Crystal & Space group & Case & Theory & Remark & Result \\
\hline
Ag2SnTe2S & No. 36 & fluorine incorporated on the tellurium sublattice & HSE06 hybrid DFT & - & transition level (+/−) above E_v 0.44 eV; transition level (+/−) below E_c 0.15 eV \\
BaOsH9 & P63/mmc & - & r2SCAN meta-GGA & - & interband part of Im ε(ω) at a photon energy of 0.5 eV 0.25; interband part of Im ε(ω) at a photon energy of 0.75 eV 2.3; interband part of Im ε(ω) at a photon energy of 1 eV 5.5; interband part of Im ε(ω) at a photon energy of 1.25 eV 5.1; interband part of Im ε(ω) at a photon energy of 1.5 eV 3.9; interband part of Im ε(ω) at a photon energy of 2 eV 3.0 \\
YMn2Al5 & No. 139 & - & r2SCAN meta-GGA & - & a 4.105 Å; lattice parameter c 15.85 Å \\
Pd2Sn & Pnma & (101) surface, ending in Pd over Sn and 2 Pd & r2SCAN meta-GGA & - & WF 4.5 eV \\
Cd2TeS & P-4m2 & - & HSE06 with spin–orbit coupling & - & undoped Seebeck coefficient at 600 K in the density-of-states scattering model -945 μV/K; undoped Seebeck coefficient at 900 K in the density-of-states scattering model -653 μV/K \\
BaRh2 & No. 227 & - & r2SCAN with spin–orbit coupling & - & local orbital moment on Rh for spin quantisation along the a axis 0.043 μ_B \\
Pd2Cu3 & No. 12 & - & r2SCAN meta-GGA & - & palladium electric field gradient (V_zz) -1.55 ×10²¹ V/m²; asymmetry parameter of the electric field gradient at Pd 0.48; size of the Pd NMR quadrupolar coupling C_Q 24.7 MHz; frequency of the uppermost Pd NQR line 7.13 MHz \\
Ba2AuBi2 & No. 12 & - & r2SCAN+rVV10 & - & intraband plasma frequency 1.30 eV; r.m.s. Fermi speed 5.64 ×10⁵ m/s; λ × ρ_0 168 ×10⁻¹⁶ Ω m²; plasma frequency along the direction where it is lowest 0.55 eV; ω_p,max 1.80 eV; ρλ product along the best axis 91.1 ×10⁻¹⁶ Ω m² \\
Sr2PCl & No. 166 & - & PET-OMat-S (machine-learned potential) & without LO-TO splitting & highest phonon wavenumber at q = 0 (without LO–TO splitting) 236 1/cm \\
Gd2HgO4 & No. 12 & - & r2SCAN shifted to the HSE06 gap & - & n_b(589 nm) 2.09; refractive index at 589 nm in a direction 56° from the a axis 2.11; principal index of refraction at λ = 589 nm with vibration direction 24° from c 2.24 \\
MoS2 & P63/mmc & O on S's site, in the growth that favours it most & r2SCAN+rVV10 with HSE06 band edges & The perfect crystal gains by a distortion that a defect or a carrier set off in another calculation, so it is probably unstable at 0 K, and these numbers are for the undistorted form & defect formation energy at mid-gap 0.45 eV \\
Tl2PbOsO6 & No. 148 & - & r2SCAN meta-GGA & elastically unstable & density ρ 9.72 g/cc \\
Ca2CrNbO6 & P21/c & - & r2SCAN+U & - & ΔE to next VB (same spin) 0.16 eV \\
Na5NiO2(CO3) & No. 25 & - & r2SCAN with spin–orbit coupling & - & magnetic anisotropy constant K 0.22 MJ/m³; MAE 0.24 meV per magnetic atom \\
NiN2Se2 & No. 12 & n-type carriers & r2SCAN with spin–orbit coupling & The undoped crystal's own electrons and holes change the coefficient by 10 μV/K or more up to 10²⁰ per cm³ at 300 K, up to 10²¹ at 600 K and up to 10²¹ at 900 K, and the second set's often at heavier doping and lower temperature too. Those values hang on the gap, and on giving electrons and holes the same relaxation time. r2SCAN usually makes a gap too narrow. HSE06 gives these bands a gap of 0.30 eV & (PF/τ)_max (300 K) 45 ×10¹⁰ W/(m K² s); (PF/τ)_max (600 K) 92 ×10¹⁰ W/(m K² s); (PF/τ)_max (900 K) 100 ×10¹⁰ W/(m K² s) \\
Ba3Bi2O6 & No. 139 & - & HSE06 with spin–orbit coupling & - & Seebeck coefficient S of the undoped material at 600 K 380 μV/K; Seebeck coefficient S of the undoped material at 900 K 271 μV/K \\
Na2MgSnSe4 & C2 & - & r2SCAN+rVV10 & - & splitting of the top two valence bands 0.03 eV \\
BiScS2 & R-3m & - & r2SCAN meta-GGA & - & absorption cross section per unit volume of a small sphere in water from 400 to 700 nm 15 μm²/μm³; absorption cross section per unit volume of a small sphere in water from 700 to 1350 nm 14 μm²/μm³ \\
Ta2W2Mo & I4mm & +3% uniaxial strain along [100], other dimensions held & SevenNet-l3i5 (machine-learned potential) & - & lowest zone-center optical phonon frequency (negative if imaginary) 76.31 1/cm \\
Mn3TaO8 & Immm & - & HSE06 hybrid DFT & - & theoretical min. direct gap 1.64 eV; density ρ 6.48 g/cc; energy above the convex hull of competing phases 25 meV atom⁻¹ \\
CsAuS3 & C2/c & - & r2SCAN+rVV10 & - & cesium electric field gradient (V_zz) 3.77 ×10²¹ V/m²; asymmetry parameter of the electric field gradient at Cs 0.02; size of the Cs NMR quadrupolar coupling C_Q 0.313 MHz; frequency of the uppermost Cs NQR line 0.067 MHz \\
Sr2InWO6 & No. 14 & - & HSE06 hybrid DFT & - & largest sphere-integrated W moment magnitude 0.42 μ_B \\
SrTeSe2 & No. 6 & - & r2SCAN+rVV10 & - & width of the energy range where the principal components of Re ε differ in sign 2.38 eV; average imaginary part of the interband relative permittivity (800–2500 nm) 8.7 \\
LaRu2SiAs & No. 107 & -0.5% biaxial strain parallel to (001) & PET-MAD-S 1.6 (machine-learned potential) & - & mean atomic volume 18 Å^3/atom \\
Pd12PtSb3 & No. 123 & - & r2SCAN meta-GGA & - & density of states at the Fermi energy 0.30 per eV per atom \\
Pd2CoSn & F-43m & - & rev-vdW-DF2 & - & mean density of states in a window of roughly ±0.2 eV centred on E_F 1.256 states/eV per atom; mean magnitude of the group velocity on the Fermi surface 2.658 10⁵ m/s; electron spin polarization in an energy window around E_F -63.49 %; highest spin moment of any atom 1.225 μ_B \\
V2Ni8Pt & C2/m & - & r2SCAN meta-GGA & - & intraband plasma frequency 2.55 eV; r.m.s. Fermi speed 1.72 ×10⁵ m/s; λ × ρ_0 14.7 ×10⁻¹⁶ Ω m²; plasma frequency along the direction where it is lowest 2.25 eV; ω_p,max 2.90 eV; ρλ product along the best axis 12.6 ×10⁻¹⁶ Ω m² \\
Sc3Cu2Al & No. 123 & neutral scandium vacancy defect (8-fold site), simulation box of 24 atoms & r2SCAN meta-GGA & - & mean density of states in a window of roughly ±0.4 eV centred on E_F 0.638 states/eV per atom \\
strontium titanate (100) (Pm-3m)/copper niobium selenide (100) (P-43m) stack & - & - & r2SCAN+rVV10 & - & shortest film–substrate distance 1.84 Å \\
YCrSeO6 & No. 163 & - & HSE06 hybrid DFT & - & largest sphere-integrated Cr moment magnitude 2.41 μ_B \\
cubic scandium(III) oxide & No. 206 & - & r2SCAN+rVV10 & - & total magnetic moment per atom 0.0 μB per atom \\
Cd2SSe & Cm & - & GGA-PBEsol & - & heat of formation -0.6 eV atom⁻¹ \\